Simulation summary

| formula | symmetry | method | net magnetic moment [μB per formula unit] |
|---|---|---|---|
| Be4NiO3 | P-4m2 | r²SCAN | 0.00 |